HSE06+SOC gives electrons as charge carriers in GeSi$_3$ (P$\bar{4}$m2, no. 115) a S (600 K, doping 1e+18 cm⁻³) of -521 uV/K, a S (600 K, doping 1e+19 cm⁻³) of -330 uV/K, a S (600 K, doping 1e+20 cm⁻³) of -176 uV/K and a S (600 K, doping 1e+21 cm⁻³) of -75 uV/K.
HSE06+SOC predicts that hole transport in Pt$_2$S$_3$ (platinum sesquisulfide) (R$\bar{3}$m, no. 166) has a S (600 K, doping 1e+18 cm⁻³) of 10 uV/K, a S (600 K, doping 1e+19 cm⁻³) of 10 uV/K and a S (600 K, doping 1e+20 cm⁻³) of 10 uV/K.
r2SCAN+SOC gives electrons in BaSr2S3 (P-3m1) a S (600 K, doping 1e+18 cm⁻³) of -592 uV/K, a S (600 K, doping 1e+19 cm⁻³) of -395 uV/K, a S (600 K, doping 1e+20 cm⁻³) of -205 uV/K and a S (600 K, doping 1e+21 cm⁻³) of -61 uV/K.
r2SCAN+SOC gives holes in MgHgTe2 (P-4m2) (remark: The undoped crystal's own electrons and holes change the coefficient by 10 μV/K or more up to 10¹⁸ per cm³ at 900 K, and the second set's often at heavier doping and lower temperature too. Those values hang on the gap, and on giving electrons and holes the same relaxation time. r2SCAN usually makes a gap too narrow. HSE06 gives these bands a gap of 1.13 eV) a S (600 K, doping 1e+18 cm⁻³) of 586 uV/K, a S (600 K, doping 1e+19 cm⁻³) of 390 uV/K, a S (600 K, doping 1e+20 cm⁻³) of 205 uV/K and a S (600 K, doping 1e+21 cm⁻³) of 75 uV/K.
HSE06+SOC predicts that electrons as charge carriers in CaNb$_2$O$_6$ (calcium metaniobate) (Pbam, no. 55) has a S (600 K, doping 1e+18 cm⁻³) of -588 uV/K, a S (600 K, doping 1e+19 cm⁻³) of -390 uV/K, a S (600 K, doping 1e+20 cm⁻³) of -202 uV/K and a S (600 K, doping 1e+21 cm⁻³) of -68 uV/K.
r2SCAN+SOC gives electrons in Ag5VO4F2 (Amm2) (remark: The undoped crystal's own electrons and holes change the coefficient by 10 μV/K or more up to 10¹⁸ per cm³ at 900 K, and the second set's often at heavier doping and lower temperature too. Those values hang on the gap, and on giving electrons and holes the same relaxation time. r2SCAN usually makes a gap too narrow. HSE06 gives these bands a gap of 1.97 eV) a S (600 K, doping 1e+18 cm⁻³) of -638 uV/K, a S (600 K, doping 1e+19 cm⁻³) of -440 uV/K, a S (600 K, doping 1e+20 cm⁻³) of -245 uV/K and a S (600 K, doping 1e+21 cm⁻³) of -77 uV/K.
HSE06+SOC gives electrons as charge carriers in tetragonal arsenic pentoxide a S (600 K, doping 1e+18 cm⁻³) of -461 uV/K, a S (600 K, doping 1e+19 cm⁻³) of -267 uV/K and a S (600 K, doping 1e+20 cm⁻³) of -102 uV/K.
r2SCAN+SOC gives electrons as charge carriers in SrZnOTe (P6$_3$mc, no. 186) a S (600 K, doping 1e+18 cm⁻³) of -404 uV/K, a S (600 K, doping 1e+19 cm⁻³) of -218 uV/K, a S (600 K, doping 1e+20 cm⁻³) of -129 uV/K and a S (600 K, doping 1e+21 cm⁻³) of -100 uV/K.
HSE06+SOC gives electrons in Ca2ZnMoO6 (P21/c) a S (600 K, doping 1e+18 cm⁻³) of -770 uV/K, a S (600 K, doping 1e+19 cm⁻³) of -572 uV/K, a S (600 K, doping 1e+20 cm⁻³) of -375 uV/K and a S (600 K, doping 1e+21 cm⁻³) of -192 uV/K.
r2SCAN+SOC gives hole transport in BiGaRh$_2$S$_6$ (P2$_1$/m, no. 11) (remark: The undoped crystal's own electrons and holes change the coefficient by 10 μV/K or more up to 10¹⁸ per cm³ at 600 K and up to 10¹⁹ at 900 K, and the second set's often at heavier doping and lower temperature too. Those values hang on the gap, and on giving electrons and holes the same relaxation time. r2SCAN usually makes a gap too narrow. HSE06 gives these bands a gap of 1.55 eV) a S (600 K, doping 1e+18 cm⁻³) of 611 uV/K, a S (600 K, doping 1e+19 cm⁻³) of 428 uV/K, a S (600 K, doping 1e+20 cm⁻³) of 234 uV/K and a S (600 K, doping 1e+21 cm⁻³) of 81 uV/K.
HSE06+SOC predicts that hole transport in Bi$_4$SnTe$_7$ (P$\bar{3}$m1, no. 164) has a S (600 K, doping 1e+20 cm⁻³) of 142 uV/K and a S (600 K, doping 1e+21 cm⁻³) of 36 uV/K.
HSE06+SOC predicts that hole transport in La$_2$MgPtO$_6$ (R$\bar{3}$, no. 148) has a S (600 K, doping 1e+18 cm⁻³) of 782 uV/K, a S (600 K, doping 1e+19 cm⁻³) of 583 uV/K, a S (600 K, doping 1e+20 cm⁻³) of 385 uV/K and a S (600 K, doping 1e+21 cm⁻³) of 189 uV/K.